DFT results

* hexagonal MgMoN2 [P6_3/mmc], (11-20) biaxial strain, ε = +2.4%: r²SCAN strain perpendicular to the (11-20) plane -0.986 %
* I4/m Nb4N5(100) on I41/amd HfSiO4(101): r²SCAN+rVV10 (remark: this method failed a lab check: work of separation) interface separation energy 1.59 J/m^2
* triclinic In(NH3)3Cl3 [P-1]: r²SCAN+rVV10 electron effective mass for density of states calculations 0.50 mₑ, effective density of states in the conduction band at 300 K 8.9e+18 cm^-3, ΔE to next CB 0.94 eV, effective mass of holes 5.9 mₑ, hole DOS mass m_dh 8.9 mₑ, effective density of states at the valence band edge at 300 K 6.7e+20 cm^-3
* La4Te3S [R-3m], wavelength: 633, thickness: 10: r²SCAN yellowness (b*) 6, C*_ab 14, fraction of incident solar radiation absorbed by a flat surface 48 %, light transmittance τ_v of a layer of thickness 10 nm under daylight illumination 74 %, hyperbolic window width ΔE 0.00 eV, variation of reflectance R with polarisation at 633 nm 7 points